Calculated properties

## GaP₀.₅₆₂₅As₀.₄₃₇₅/Al₀.₆₂₅In₀.₃₇₅P heterostructure grown on GaP(001)
HSE06+SOC results
CBO (Al0.625In0.375P − GaP0.5625As0.4375): -0.444 eV
VBO (GaP0.5625As0.4375 − Al0.625In0.375P): 0.538 eV
calculated band gap of GaP0.5625As0.4375: 1.851 eV
calculated band gap of Al0.625In0.375P: 1.945 eV

## GaAs0.4375Sb0.5625/In0.1875Al0.0625Ga0.75As0.5Sb0.5 on InP(001)
HSE06+SOC results
CBO (In₀.₁₈₇₅Al₀.₀₆₂₅Ga₀.₇₅As₀.₅Sb₀.₅ − GaAs₀.₄₃₇₅Sb₀.₅₆₂₅): -0.0666 eV
VBO (GaAs₀.₄₃₇₅Sb₀.₅₆₂₅ − In₀.₁₈₇₅Al₀.₀₆₂₅Ga₀.₇₅As₀.₅Sb₀.₅): 0.0272 eV
calculated band gap of GaAs₀.₄₃₇₅Sb₀.₅₆₂₅: 0.693 eV
calculated band gap of In₀.₁₈₇₅Al₀.₀₆₂₅Ga₀.₇₅As₀.₅Sb₀.₅: 0.653 eV

## Ga₀.₁₂₅Al₀.₈₇₅As/AlP₀.₁₂₅As₀.₈₇₅ heterostructure grown on GaAs(110)
HSE06+SOC results
CBO (AlP0.125As0.875 − Ga0.125Al0.875As): -0.108 eV
VBO (Ga0.125Al0.875As − AlP0.125As0.875): 0.134 eV
calculated band gap of Ga0.125Al0.875As: 1.961 eV
calculated band gap of AlP0.125As0.875: 1.987 eV

## In₀.₅₆₂₅Al₀.₄₃₇₅As₀.₆₈₇₅Sb₀.₃₁₂₅/GaSb heterostructure grown on GaSb(001)
HSE06+SOC results
CBO (GaSb − In₀.₅₆₂₅Al₀.₄₃₇₅As₀.₆₈₇₅Sb₀.₃₁₂₅): 0.250 eV
VBO (In₀.₅₆₂₅Al₀.₄₃₇₅As₀.₆₈₇₅Sb₀.₃₁₂₅ − GaSb): -0.506 eV
calculated band gap of In₀.₅₆₂₅Al₀.₄₃₇₅As₀.₆₈₇₅Sb₀.₃₁₂₅: 0.846 eV
calculated band gap of GaSb: 0.589 eV

## In₀.₄₃₇₅Ga₀.₅₆₂₅As₀.₇₅Sb₀.₂₅/In₀.₃₇₅Al₀.₀₆₂₅Ga₀.₅₆₂₅As₀.₅₆₂₅Sb₀.₄₃₇₅ heterostructure grown on InP(001)
HSE06+SOC results
CBO (In₀.₃₇₅Al₀.₀₆₂₅Ga₀.₅₆₂₅As₀.₅₆₂₅Sb₀.₄₃₇₅ − In₀.₄₃₇₅Ga₀.₅₆₂₅As₀.₇₅Sb₀.₂₅): 0.213 eV
VBO (In₀.₄₃₇₅Ga₀.₅₆₂₅As₀.₇₅Sb₀.₂₅ − In₀.₃₇₅Al₀.₀₆₂₅Ga₀.₅₆₂₅As₀.₅₆₂₅Sb₀.₄₃₇₅): -0.125 eV
calculated band gap of In₀.₄₃₇₅Ga₀.₅₆₂₅As₀.₇₅Sb₀.₂₅: 0.437 eV
calculated band gap of In₀.₃₇₅Al₀.₀₆₂₅Ga₀.₅₆₂₅As₀.₅₆₂₅Sb₀.₄₃₇₅: 0.525 eV

## PbTiO₃/NaSbO₃ heterostructure grown on NdGaO₃(001)
a dielectric-dependent hybrid+SOC results
remark: this method failed a lab check: barrier for electrons
CBO (NaSbO₃ − PbTiO₃): -0.911 eV

## GaSb/InAs heterostructure grown on AlP₀.₁₂₅Sb₀.₈₇₅(001)
HSE06+SOC results
CBO (InAs − GaSb): -0.906 eV
VBO (GaSb − InAs): 0.598 eV
calculated band gap of GaSb: 0.612 eV
calculated band gap of InAs: 0.304 eV
experiment: the interface of GaSb with InAs: valence band offset = 0.51 eV (GaSb's edge is the higher, broken-gap lineup; from measured gap break plus InAs gap); the interface of InAs with GaSb: conduction band offset = 0.88 eV (GaSb's edge is the higher, 300 K)

## Ga₀.₈₇₅In₀.₁₂₅As/Ge heterostructure grown on Ge(110)
HSE06+SOC results
remark: this method failed a lab check: barrier for electrons
CBO (Ge − Ga0.875In0.125As): 0.104 eV